Calculated properties

We ran r²SCAN on orthorhombic ZrCuFrS₃ (Cmcm) and found that its energy offset between the first and second valence bands is 0.27 eV.
When C13H19NO7 (P21) is calculated with r2SCAN+rVV10, the energy offset between the first and second valence bands is 0.17 eV.